LaPb3 (space group R-3m) by SevenNet-l3i5 (machine-learned potential) → cell volume V (hexagonal axes) 368.7 Å³, number of atoms in the cell 12, volume per atom 30.72 Å³
ZnIn2SnN4 (space group I-4) by MS0 → cell volume V 234.7 Å³, number of atoms in the cell 16
W2CoNi4Cu (space group P4/mmm) by DFT (PBEsol) → conventional cell volume (Z = 1) 93.74 Å³
Ba2ZrTiO6 (space group P4mm) by MACE-MPA-0+D3(BJ) (machine-learned potential) → unit cell volume (10 atoms) 141.8 Å³
TaMnPd2 (space group I4/mmm) by DFT-LDA (remark: not the ground state) → unit cell volume (Z = 2) 112.2 Å³
Ta3NbSe2 (space group P4mm) by vdW-DF-cx → cell volume 110.5 Å³, number of formula units Z 1, volume per atom 18.42 Å³
ZnFeO(PO4) (space group Cc) by r2SCAN+U → cell volume (Z = 4) 370.2 Å³
Ba2YMoO6 (space group Immm) by r2SCAN+U → conventional cell volume 297.6 Å³, number of formula units Z 2